Simulation summary

Within GGA-PBE, FeCo3 [#123] is found to have a unit cell volume (Z = 1) of 44.50 Å³.
Within GGA-PBEsol, Pb4MgS4Se [R-3m] is found to have a unit cell volume (hexagonal axes, 30 atoms) of 736.8 Å³.
Within r²SCAN, Mg2Au8Sb [#12] is found to have a unit cell volume (Z = 2) of 400.0 Å³.
Within r2SCAN+U, Li2Fe2SiO6 [C222] is found to have a unit cell volume of 302.9 Å³ and a number of formula units Z of 2.
Fr3Ca2I2Br5 [#139] was studied in r2SCAN+rVV10, where its unit cell volume (Z = 2) equals 985.0 Å³.
Within r2SCAN+rVV10, KCu3S2 [P-3m1] is found to have a unit cell volume of 134.0 Å³, a number of atoms in the cell of 6 and a volume per atom of 22.34 Å³.
Within HSE, Rb2NaBeF6 [#225] is found to have a unit cell volume (Z = 4) of 558.8 Å³.
ScU3Sb2Te3 [#193] was studied in r2SCAN+rVV10, where its unit cell volume (18 atoms) equals 489.6 Å³.